## orthorhombic SrV$_2$O$_6$ in C222, valence-band holes
r2SCAN+SOC results
remark: The holes are so heavy that they may hop rather than move in bands, which the calculation assumes
highest power factor over relaxation time (300 K): 5.6 ×10¹⁰ W/(m K² s)
highest power factor over relaxation time (600 K): 6.3 ×10¹⁰ W/(m K² s)
highest power factor over relaxation time (900 K): 6.0 ×10¹⁰ W/(m K² s)

## TiPt7 in C2/m, Sc substituting for Ti, 1 in 4
r²SCAN results
lattice constant a: 5.555 Å
lattice constant b: 5.553 Å
lattice constant c: 8.389 Å
mean distance from the doped site to its 12 nearest neighbours: 2.780 Å
change in volume per atom: 0.564 %

## tetragonal ZrTi$_2$InB in P4/mmm
r²SCAN results
electrons per atom (filled shells, Zr 4d): 3.0
band centre from the Fermi level (filled shells, Zr 4d): -2.17 eV
electrons per atom (filled shells, Ti 3d): 2.8
band centre from the Fermi level (filled shells, Ti 3d): -1.63 eV
electrons per atom (filled shells, In 5s): 1.2
band centre from the Fermi level (filled shells, In 5s): -6.00 eV

## orthorhombic Mn$_4$Pd$_5$Ag in Pmmm
r²SCAN results
volume: 15.0 Å³/atom

## tetragonal Ti$_4$AgZn(110) surface in P4/mmm, 4.2 Å film
r²SCAN results
work function: 4.10 eV

## wurtzite CdSe in P63mc, Si substituting for Se, 1 in 18
HSE06 results
remark: doubtful
calculated widest gap near the Fermi level: 0.615 eV
calculated gap between filled and empty levels: 0.615 eV
observed: undoped CdSe (hexagonal, P63mc): band gap = 1.74 eV

## Hf6Pd7Al16 in Fm-3m
r2SCAN+rVV10 results
energy of formation: -0.75 eV/atom

## tetragonal CuZr$_2$Sb$_3$ in P-4m2, neutral antimony vacancy (8-fold site), 24-atom cell
LDA results
density of states within about 0.4 eV of the Fermi level: 0.631 states/eV per atom

## double perovskite La$_2$MnTiO$_6$
r2SCAN+U results
bulk modulus: 159 GPa

## rhombohedral HfSnNb$_2$(PO$_4$)$_6$ in R3
r2SCANh results
calculated least direct gap: 4.56 eV
calculated band gap with spin-orbit coupling: 4.50 eV
density: 3.56 g/cm³
energy above competing phases: 1 meV/atom

## orthorhombic RuAsP in Pmn2$_1$, silicon dopant on a phosphorus site, in the growth that favours it most
r2SCAN with HSE06 band edges results
formation energy with Fermi level at valence band top (charge 0): 1.37 eV
formation energy with Fermi level at valence band top (charge -1): 1.38 eV

## tetragonal In$_2$AlP$_3$ in I-4m2
r²SCAN results
highest polar longitudinal frequency: 434 cm-1

## tetragonal Mg$_{30}$CdZnO$_{32}$ in P4/mmm, at 300 K
r²SCAN results
lattice thermal conductivity: 21 W/(m K)
isotopically pure lattice thermal conductivity: 22 W/(m K)
lattice thermal conductivity in 100 nm grains: 9.5 W/(m K)
lattice thermal diffusivity: 6.5 mm²/s
isochoric heat capacity: 3.28 MJ/(m³ K)
heat capacity weighted anharmonic linewidth percent of frequency: 0.95

## Sn4H8N2S2 in C2/c
r2SCAN+rVV10 results
mean electron mass: 0.67 m_e

## FeP$_2$(101) [Pnnm] deposited on CaZrO$_3$(010) [Pnma]
r2SCAN+rVV10 results
work of separation: 1.71 J/m²
shortest distance across: 1.70 Å
interface dipole: 1.44 eV

## cubic HfRuIrAl in F-43m
r²SCAN results
bulk modulus: 231 GPa